Simulation summary

Q: What does r2SCAN give for PdCuZn<sub>6</sub> [#12]?
A: The volume is 13.8 Å³ per atom.